{"compound": "Ni7Al", "space_group": "Fm-3m", "method": "r2SCAN meta-GGA", "site moments (Al) [μB]": -0.04}
{"compound": "Ta3Fe8Ga", "space_group": "P3m1", "method": "r2SCAN meta-GGA", "site moments (Ga) [μB]": -0.06}
{"compound": "Ag6MoBr12", "space_group": "R-3", "method": "r2SCAN+rVV10", "site moments (Ag) [μB]": -0.07, "site moments (Mo) [μB]": 0.88}
{"compound": "CuFeAlO4", "space_group": "P4122", "method": "r2SCAN+U", "site moments (Cu) [μB]": -0.63, "site moments (Fe) [μB]": 3.96}
{"compound": "RbPuNbO6", "space_group": "C2", "method": "r2SCAN meta-GGA", "site moments (Pu) [μB]": 1.73}
{"compound": "Ba6InN", "space_group": "C2/m", "method": "r2SCAN+rVV10", "site moments (In) [μB]": -0.29}
{"compound": "SrAg2NiCl8", "space_group": "P2/m", "method": "r2SCAN+U+rVV10", "site moments (Ag) [μB]": -0.34, "site moments (Ni) [μB]": 1.58}
{"compound": "La10Sn3Te3", "space_group": "P-62m", "method": "r2SCAN meta-GGA", "site moments (Sn) [μB]": -0.05}
{"compound": "MnCoGa2", "space_group": "P4/mmm", "method": "r2SCAN meta-GGA", "site moments (Mn) [μB]": 3.32, "site moments (Co) [μB]": -0.70, "site moments (Ga) [μB]": -0.04}
{"compound": "RbPuTiCl6", "space_group": "C2/c", "method": "r2SCAN+U+rVV10", "site moments (Pu) [μB]": 4.79, "site moments (Ti) [μB]": 1.49}
{"compound": "Co5PdPt6", "space_group": "Cmmm", "method": "r2SCAN meta-GGA", "site moments (Pd) [μB]": 0.32}
{"compound": "Cu2MgO4", "space_group": "Fd-3m", "method": "r2SCAN meta-GGA", "site moments (Cu) [μB]": 1.04, "site moments (O) [μB]": 0.45}
{"compound": "NaVBr4", "space_group": "P-1", "method": "r2SCAN+U+rVV10", "site moments (V) [μB]": 1.88}
{"compound": "CeY2N3", "space_group": "P-3m1", "method": "r2SCAN meta-GGA", "site moments (Ce) [μB]": 0.54}
{"compound": "CsCe2Br6", "space_group": "P-31m", "method": "r2SCAN+U", "site moments (Ce) [μB]": 1.41}
{"compound": "Ba2PdO4", "space_group": "I4/mmm", "method": "r2SCAN meta-GGA", "site moments (Pd) [μB]": 0.09}
{"compound": "KSrMoCl6", "space_group": "P-31c", "method": "r2SCAN+U+rVV10", "site moments (Mo) [μB]": 2.17}
{"compound": "ZrSnS2", "space_group": "P63/mmc", "method": "r2SCAN meta-GGA", "site moments (Zr) [μB]": 0.30}
{"compound": "Y2RhIr", "space_group": "P4/mmm", "method": "r2SCAN meta-GGA", "site moments (Ir) [μB]": 0.23}
{"compound": "Ba3Ac2PuN6", "space_group": "C2/m", "method": "r2SCAN meta-GGA", "site moments (Pu) [μB]": 2.34}
{"compound": "CsFe2SnCl8", "space_group": "C2/m", "method": "r2SCAN+U+rVV10", "site moments (Fe) [μB]": 3.69}
{"compound": "V2WFe", "space_group": "P4/mmm", "method": "r2SCAN meta-GGA", "site moments (V) [μB]": -0.83, "site moments (W) [μB]": 0.31, "site moments (Fe) [μB]": 2.38}
{"compound": "MnSbF2", "space_group": "R-3m", "method": "r2SCAN+U+rVV10", "site moments (Mn) [μB]": 4.25, "site moments (F) [μB]": 0.09}
{"compound": "MgNiPuO6", "space_group": "C2/c", "method": "r2SCAN+U", "site moments (Ni) [μB]": 0.97, "site moments (Pu) [μB]": -1.11}
{"compound": "KPa2S5", "space_group": "Immm", "method": "r2SCAN+rVV10", "site moments (Pa) [μB]": 0.44}
{"compound": "Co(H3PO4)2(H2PO4)2", "space_group": "P-1", "method": "r2SCAN+U+rVV10", "site moments (Co) [μB]": 2.65}
{"compound": "Ni2Pt", "space_group": "Cmcm", "method": "r2SCAN meta-GGA", "site moments (Pt) [μB]": 0.37}
{"compound": "FeCo4Pt5", "space_group": "Pmmm", "method": "r2SCAN meta-GGA", "site moments (Fe) [μB]": 3.34}
{"compound": "V2FeNiIr2Al2", "space_group": "P-4m2", "method": "r2SCAN meta-GGA", "site moments (V) [μB]": 0.50, "site moments (Ni) [μB]": 0.65}
{"compound": "Mn2Pu3N6", "space_group": "I4/mmm", "method": "r2SCAN meta-GGA", "site moments (Mn) [μB]": 2.23}
{"compound": "La2CuFeO6", "space_group": "C2/m", "method": "r2SCAN+U", "site moments (Cu) [μB]": -0.87, "site moments (Fe) [μB]": 3.75}
{"compound": "AgReCl6", "space_group": "R-3", "method": "r2SCAN meta-GGA", "site moments (Ag) [μB]": -0.03, "site moments (Re) [μB]": 1.28}